- zinc tin diphosphide (ZnSnP2) (R3m): PBEsol volume of the conventional unit cell (hexagonal axes) 267.3 Å³, number of atoms in the cell 12
- WMoPt2 (I4/mmm): vdW-DF-cx unit cell volume 120.9 Å³, number of atoms in the cell 8
- Ta6NbWC4N4 (Fmm2): PBEsol cell volume V 692.9 Å³, number of formula units Z 4
- MnRuGe2Si2 (Cmce): PBE unit cell volume (48 atoms) 710.9 Å³
- Y3Fe4Ni2Ge6 (I4/mmm): r2SCAN unit cell volume 493.2 Å³, number of atoms in the cell 30
- CaPd2Si2 (I4/mmm): LDA unit cell volume 166.4 Å³, number of atoms in the cell 10, volume per atom 16.64 Å³
- Lu2S2Te (Immm): optB88-vdW volume of the unit cell 280.3 Å³, number of formula units Z 2, volume per atom 28.03 Å³
- aluminium (Al) (I41/amd): r2SCAN (remark: doubtful) cell volume 74.90 Å³, number of atoms in the cell 4
- hafnium(IV) telluride (HfTe2) (P63mc): rVV10 cell volume V 192.4 Å³, number of atoms in the cell 6
- ScAl3O6 (Cm): PBEsol unit-cell volume 192.8 Å³, number of atoms in the cell 20
- Sb4TeSe3Br4 (P3m1): optB86b-vdW conventional cell volume (Z = 1) 367.5 Å³
- MgHg2Zn2Te5 (R3m): PBEsol cell volume V (hexagonal axes, 30 atoms) 946.4 Å³
- PdTa2S4Se2 (C2/m): SCAN+rVV10 volume of the unit cell 366.4 Å³, number of formula units Z 2, volume per atom 20.36 Å³
- YZnAl (P63/mmc): BEEF-vdW conventional cell volume (6 atoms) 125.5 Å³
- beryllium carbonate (BeCO3) (P42/mbc): r2SCAN cell volume (Z = 8) 411.2 Å³, volume per atom 10.28 Å³
- NaPu2F6 (I4/mmm): r2SCAN unit-cell volume (Z = 2) 276.3 Å³